{"compound": "pyrite-type MgSe2", "space_group": "Pa-3", "method": "PBEsol", "mass per unit volume [g/cm3]": 4.568, "mean NN distance [Å]": 2.492, "unit-cell edge length a [Å]": 6.423, "mean Se-site bond distance (CN = 4) [Å]": 2.625}
{"compound": "LiGa₃", "space_group": "Pm-3m", "method": "PBEsol", "C44 [GPa]": 19.65, "VRH Poisson's ratio": 0.312, "polycrystalline P-wave velocity [km s⁻¹]": 3.900, "polycrystalline transverse sound velocity [km s⁻¹]": 2.040, "θ_D from elastic constants [K]": 270.0}
{"compound": "TaW₄SiB₂", "space_group": "C2/m", "system": "spin-paired calculation", "method": "PBE", "mass per unit volume [g/cm3]": 15.39, "cohesive energy of the solid [eV/atom]": 7.73, "DOS(E_F) [per eV per atom]": 0.49}
{"compound": "Gd₃Zn₁₁", "space_group": "Immm", "method": "PBE", "net spin moment [Bohr magnetons per atom]": 1.56}
{"compound": "InSc₂N₃", "space_group": "I-4m2", "method": "PBEsol", "mass per unit volume [g/cm3]": 4.680, "mean NN distance [Å]": 2.102, "unit-cell edge length a [Å]": 3.479, "cell parameter along the c axis [Å]": 14.47, "mean Sc-site bond distance (CN = 4) [Å]": 2.093}
{"compound": "PrBi₂AuO₄", "space_group": "P4/mmm", "method": "a symmetry test for polarity (on r²SCAN's structure)", "intrinsic ferroelectric switching field E_sw [MV/cm]": 0.0}
{"compound": "β-cristobalite SiO₂", "space_group": "I-42d", "method": "PBEsol", "hole conductivity effective mass (directional harmonic mean) [m₀]": 3.374, "Voigt–Reuss–Hill shear modulus [GPa]": 29.05, "polycrystalline Young's modulus (Hill) [GPa]": 61.42, "C11 [GPa]": 82.80, "C12 [GPa]": -39.10, "expt.": "SiO2 (amorphous, fused quartz): Young's modulus = 73 GPa; SiO2 (quartz, P3121): shear modulus = 29.47 GPa (single crystal, for shear mode of quartz microbalance plate, not isotropic average)"}
{"compound": "CsIn2C4", "space_group": "Pmma", "method": "r²SCAN+rVV10", "energy width of the hyperbolic regime [eV]": 0.83, "C* (CIE L*C*h)": 6, "color coordinate L*": 83, "colour coordinate a*": 3, "b* value": 5, "lowest plasma energy E_p over electric-field directions [eV]": 0.37}